According to DFT-r2SCAN, Ca4In2Al (R-3m) has a bulk modulus B of 31 GPa.